Task: estimate the r²SCAN result for CoNi4Zn5 (P4/mmm).
Answer: resistivity times mean free path along worst axis 12.2 ×10⁻¹⁶ Ω m² and spin polarisation of current 36 %

Task: estimate the r²SCAN result for triclinic ordered Hf₀.₇₅Zr₀.₂₅O₂ (#2) (for T = 600 K).
Answer: frequency below which heat is carried (50%) 73 cm-1 and frequency below which heat is carried (90%) 382 cm-1

Q: What does r²SCAN give for HfPd2Zn (Pmmn)?
A: The states at the Fermi level is 0.47 per eV per atom.

Task: estimate the r²SCAN result for YZn5Ga2 (Immm).
Answer: states at the Fermi level per eV per atom of its element (Y 4d) 0.66, states at the Fermi level per eV per atom of its element (Zn 3d) 0.009, states at the Fermi level per eV per atom of its element (Ga 4s) 0.025 and states at the Fermi level per eV per atom of its element (Ga 4p) 0.30

Q: What does r2SCAN with spin–orbit coupling give for rock-salt CaTe (Fm-3m)?
A: The undoped conductivity over relaxation time (900 K) is 0.00033 ×10¹⁸ per Ω m s.

Q: What does r²SCAN give for triclinic Sr₆Ta₂O₁₁ (#1) (remark: signs depend on the cell's orientation)?
A: The Pockels coefficient (r22) is -0.71 pm/V, the Pockels coefficient (r21) is -0.46 pm/V, the Pockels coefficient (r62) is -0.38 pm/V, the Pockels coefficient (r61) is -0.27 pm/V, the Pockels coefficient (r32) is 0.27 pm/V and the Pockels coefficient (r23) is -0.22 pm/V.

Q: What does r²SCAN give for tetragonal Ho₂CdGe₂ (#127)?
A: The colour CIELAB (L*) is 76, the colour CIELAB (a*) is -2, the colour CIELAB (b*) is -1 and the colour CIELAB (C*) is 2.

Q: What does r2SCAN+rVV10 give for ML MoTe₂/ZrSiSe?
A: The unrelaxed work of separation is 0.301 J/m², the spacing is 3.58 Å, the work function of the contact is 4.88 eV and the change of vacuum level on adding the sheet is -0.0260 eV.